At the r2SCAN + spin-orbit coupling level, CsTaV2O8 (space group P21/m) shows a valence spin splitting of 0.00 meV, a valence spin splitting coefficient α of 0.00 eV Å, a conduction spin splitting of 0.00 meV and a conduction spin splitting coefficient α of 0.00 eV Å.
According to r2SCAN + spin-orbit coupling, RbCdAuSe2 (space group Cmme) has a valence spin splitting of 0.00 meV, a valence spin splitting coefficient α of 0.00 eV Å, a conduction spin splitting of 0.00 meV and a conduction spin splitting coefficient α of 0.00 eV Å.
According to r2SCAN + spin-orbit coupling, Rb3SBr (space group Pnma) has a valence spin splitting of 0.00 meV, a valence spin splitting coefficient α of 0.00 eV Å, a conduction spin splitting of 0.00 meV and a conduction spin splitting coefficient α of 0.00 eV Å.
According to r2SCAN + spin-orbit coupling, Li2AgBi3Se6 (space group C2/m) has a valence spin splitting of 0.00 meV, a valence spin splitting coefficient α of 0.00 eV Å, a conduction spin splitting of 0.00 meV and a conduction spin splitting coefficient α of 0.00 eV Å.
At the r2SCAN + spin-orbit coupling level, Ca4Ti4GeSi3O20 (space group P1) shows a valence spin splitting of 0.00 meV and a conduction spin splitting of 0.00 meV.
At the r2SCAN + spin-orbit coupling level, In2(N2H6)F8·2H2O (space group P-1) shows a valence spin splitting of 0.00 meV, a valence spin splitting coefficient α of 0.00 eV Å, a conduction spin splitting of 0.00 meV and a conduction spin splitting coefficient α of 0.00 eV Å.
At the r2SCAN + spin-orbit coupling level, BaAg2SiSe3S (space group P1) shows a valence spin splitting of 0.00 meV, a conduction spin splitting of 0.00 meV and a conduction spin splitting coefficient α of 0.07 eV Å.
According to r2SCAN + spin-orbit coupling, Li3Ag(NO3)4 (space group R32) has a valence spin splitting of 110 meV and a conduction spin splitting of 0.00 meV.
At the r2SCAN + spin-orbit coupling level, Fr2NaAl3F12 (space group R-3m) shows a valence spin splitting of 0.00 meV, a valence spin splitting coefficient α of 0.00 eV Å, a conduction spin splitting of 0.00 meV and a conduction spin splitting coefficient α of 0.00 eV Å.
According to r2SCAN + spin-orbit coupling, PON (space group Cc) has a valence spin splitting of 2 meV and a conduction spin splitting of 0.00 meV.
At the r2SCAN + spin-orbit coupling level, AuAsS4 (space group P-1) shows a valence spin splitting of 0.00 meV, a valence spin splitting coefficient α of 0.00 eV Å, a conduction spin splitting of 0.00 meV and a conduction spin splitting coefficient α of 0.00 eV Å.
According to r2SCAN + spin-orbit coupling, SrNiC2 (space group Amm2) has a valence spin splitting of 120 meV, a valence spin splitting coefficient α of 0.63 eV Å, a conduction spin splitting of 0.00 meV and a conduction spin splitting coefficient α of 0.07 eV Å.
According to r2SCAN + spin-orbit coupling, Cs3K3HgCl8 (space group R-3m) has a valence spin splitting of 0.00 meV, a valence spin splitting coefficient α of 0.00 eV Å, a conduction spin splitting of 0.00 meV and a conduction spin splitting coefficient α of 0.00 eV Å.
At the r2SCAN + spin-orbit coupling level, Na2LiTaS4 (space group P-42m) shows a valence spin splitting of 0.00 meV, a conduction spin splitting of 0.00 meV and a conduction spin splitting coefficient α of 0.07 eV Å.
According to r2SCAN + spin-orbit coupling, CsBePO4 (space group Pnma) has a valence spin splitting of 0.00 meV, a valence spin splitting coefficient α of 0.00 eV Å, a conduction spin splitting of 0.00 meV and a conduction spin splitting coefficient α of 0.00 eV Å.
According to r2SCAN + spin-orbit coupling, NaHS3 (space group P21) has a valence spin splitting of 9 meV and a conduction spin splitting of 6 meV.
According to r2SCAN + spin-orbit coupling, Rb2MgBr3Cl (space group Immm) has a valence spin splitting of 0.00 meV, a valence spin splitting coefficient α of 0.00 eV Å, a conduction spin splitting of 0.00 meV and a conduction spin splitting coefficient α of 0.00 eV Å.
At the r2SCAN + spin-orbit coupling level, SnGeO4 (space group I41md) shows a valence spin splitting of 0.00 meV and a conduction spin splitting of 0.00 meV.
According to r2SCAN + spin-orbit coupling, K2AuSbCl6 (space group P1) has a valence spin splitting of 70 meV, a conduction spin splitting of 5 meV and a conduction spin splitting coefficient α of 0.15 eV Å.
According to r2SCAN + spin-orbit coupling, KCaBeBr5 (space group C2/c) has a valence spin splitting of 0.00 meV, a valence spin splitting coefficient α of 0.00 eV Å, a conduction spin splitting of 0.00 meV and a conduction spin splitting coefficient α of 0.00 eV Å.
At the r2SCAN + spin-orbit coupling level, LiGaSiF6 (space group P312) shows a valence spin splitting of 2 meV and a conduction spin splitting of 0.00 meV.
At the r2SCAN + spin-orbit coupling level, Na2TlBiBr6 (space group R3) shows a valence spin splitting of 17 meV, a valence spin splitting coefficient α of 0.24 eV Å, a conduction spin splitting of 110 meV and a conduction spin splitting coefficient α of 0.58 eV Å.
At the r2SCAN + spin-orbit coupling level, CsAlP2Se6S (space group C2) shows a valence spin splitting of 16 meV, a conduction spin splitting of 11 meV and a conduction spin splitting coefficient α of 0.18 eV Å.
According to r2SCAN + spin-orbit coupling, C7H6BNO3 (space group P21/c) has a valence spin splitting of 0.00 meV, a valence spin splitting coefficient α of 0.00 eV Å, a conduction spin splitting of 0.00 meV and a conduction spin splitting coefficient α of 0.00 eV Å.
According to r2SCAN + spin-orbit coupling, (H3O)C2O2Cl2F·5H2O (space group P-1) has a valence spin splitting of 0.00 meV, a valence spin splitting coefficient α of 0.00 eV Å, a conduction spin splitting of 0.00 meV and a conduction spin splitting coefficient α of 0.00 eV Å.
According to r2SCAN + spin-orbit coupling, Ba3SrTc2N6 (space group P-3m1) has a valence spin splitting of 0.00 meV, a valence spin splitting coefficient α of 0.00 eV Å, a conduction spin splitting of 0.00 meV and a conduction spin splitting coefficient α of 0.00 eV Å.
At the r2SCAN + spin-orbit coupling level, CsNaGa2Cl8 (space group R-3) shows a valence spin splitting of 0.00 meV, a valence spin splitting coefficient α of 0.00 eV Å, a conduction spin splitting of 0.00 meV and a conduction spin splitting coefficient α of 0.00 eV Å.
At the r2SCAN + spin-orbit coupling level, Ca(HF2)2 (space group Fddd) shows a valence spin splitting of 0.00 meV, a valence spin splitting coefficient α of 0.00 eV Å, a conduction spin splitting of 0.00 meV and a conduction spin splitting coefficient α of 0.00 eV Å.
According to r2SCAN + spin-orbit coupling, TlCaScCl6 (space group P-31c) has a valence spin splitting of 0.00 meV, a valence spin splitting coefficient α of 0.00 eV Å, a conduction spin splitting of 0.00 meV and a conduction spin splitting coefficient α of 0.00 eV Å.
According to r2SCAN + spin-orbit coupling, LiTa3Ir4Sb4 (space group I-42m) has a valence spin splitting of 12 meV, a valence spin splitting coefficient α of 0.41 eV Å, a conduction spin splitting of 5 meV and a conduction spin splitting coefficient α of 0.15 eV Å.
According to r2SCAN + spin-orbit coupling, SrTeSe2 (space group Pm) has a valence spin splitting of 48 meV and a conduction spin splitting of 120 meV.
At the r2SCAN + spin-orbit coupling level, Ca3Y2UAs6 (space group C2/m) shows a valence spin splitting of 0.00 meV, a valence spin splitting coefficient α of 0.00 eV Å, a conduction spin splitting of 0.00 meV and a conduction spin splitting coefficient α of 0.00 eV Å.